According to r²SCAN, orthorhombic AgAlS4Sb in #74 has a convex hull distance ΔE_hull of 68 meV atom⁻¹, an E_coh per atom of 3.54 eV/atom, a D(E_F) of 0.31 per eV per atom, a Sommerfeld parameter γ from the bare DOS at E_F of 5.11 mJ/(mol K²), a ρ of 4.33 g cm⁻³ and a formation energy with SOC of -0.558 eV/atom.